Computed values

121Sb Mössbauer spectroscopy of monoclinic Ca3Ga2Sb4 in C2/c, monoclinic was studied in r²SCAN+rVV10, where its mean isomer shift against InSb equals 0.87 mm/s. Within r²SCAN+rVV10, 121Sb Mössbauer spectroscopy of monoclinic Sb2Se3 in C2/m, monoclinic is found to have a mean isomer shift against InSb of -6.43 mm/s. 121Sb Mössbauer spectroscopy of rhombohedral Mn2NiPtSb2 in R3m, rhombohedral was studied in r2SCAN meta-GGA, where its mean isomer shift against InSb equals 1.69 mm/s. 121Sb Mössbauer spectroscopy of tetragonal Ti8Nb2CrSb5 in I422, tetragonal was studied in r2SCAN meta-GGA, where its mean isomer shift against InSb equals 2.32 mm/s. Within r²SCAN+rVV10, 121Sb Mössbauer spectroscopy of monoclinic Dy2Sb5 in P21/m, monoclinic is found to have a mean isomer shift against InSb of -0.88 mm/s. 121Sb Mössbauer spectroscopy of hexagonal Sr2PdCuSb2 in P-6m2, hexagonal was studied in r²SCAN+rVV10, where its mean isomer shift against InSb equals 1.79 mm/s.